Calculated properties

CuGa(CN)₄ (P4̄3m); r²SCAN+D4; density ρ: 2.15 g/cm3; E_compound − E_competing phases: 406 meV/atom
chromium dihydride (CrH₂) (I4/mmm), (100) surface, terminated by a half-occupied layer of CrH₂ over CrH₂; r²SCAN; electron work function: 4.01 eV
LaAgAl₆ (P4/mmm); PBEsol+D3(BJ); D(E) averaged from about 0.2 eV below to about 0.2 eV above EF: 0.277 states/eV per atom
Mg₂Cu₄SiGeS₆Se₂ (Cm), at 20 GPa; r²SCAN; mean atomic volume: 15.9 Å³/atom
Sr2BiAlSe5 (Cmc21), at 600 K; r²SCAN+rVV10; κL: 0.74 W m-1 K-1; κ_lat without phonon-isotope scattering: 0.74 W m-1 K-1; κ_lat (grain size 100 nm): 0.66 W m-1 K-1; thermal diffusivity α (lattice only): 0.49 mm²/s; heat capacity at constant volume (Cv): 1.50 MJ/(m³ K); heat-capacity-weighted anharmonic phonon linewidth as a percentage of frequency: 4.6
RuRhPt (Imm2), 99Ru Mössbauer spectrum; r²SCAN; δIS (Ru, rel. to Ru metal): -0.20 mm/s; Ru quadrupole interaction eQV_zz: -0.09 mm/s; electric field gradient Vzz at Ru: -1.21 ×10²¹ V/m²; Ru quadrupolar asymmetry parameter ηQ: 0.33
substitutional La on the Ti site at the C49-TiSi₂(131)/Si(111) interface, at a coverage of 0.65 × 10¹⁴ atoms cm⁻²; r²SCAN (remark: an idealized interface; this method failed its lab check); dopant segregation energy, C49-TiSi₂ bulk to interface: -3.56 eV; ΔφBn, doped minus clean interface: -0.05 eV
Sc₃ZnN (Pm3̄m); PBEsol; formation energy from the elements: -1.04 eV per atom
film of BST50(110) [perovskite (100)] on copper zinc germanium selenide (001); r²SCAN+rVV10; work of separation W_sep: 0.923 J/m²; smallest cross-interface atomic separation: 1.91 Å; interface dipole Δ: 0.202 eV
CuAu-ordered GaAlN₂, N-site C (C(N)), growth conditions most conducive to defect formation; r²SCAN with HSE06 band edges; formation energy in the +2 charge state with the Fermi level at the valence band maximum: 3.18 eV; formation energy in the 0 charge state with the Fermi level at the valence band maximum: 3.15 eV; formation energy in the -1 charge state with the Fermi level at the valence band maximum: 4.66 eV
C₂₂H₁₈CuLu₂N₂O₁₈ (P1̄); r²SCAN+rVV10; theoretical band gap energy Eg of the free-standing monolayer: 1.98 eV; theoretical lowest spin-allowed direct gap of the isolated layer: 2.26 eV
GdY₃Ir₆Ga₂ (R3m); r²SCAN; formation energy from the elements: -0.89 eV per atom